Simulation summary

Formula & Space group & Method & Remark & Result \\
\hline
MgSnF4 & Pnna & r2SCAN & - & magnetic moment per formula unit 0.00 μB \\
Sn2NiU & P4/nmm & AM05 & not the ground state & magnetic moment 1.37 μB/formula unit \\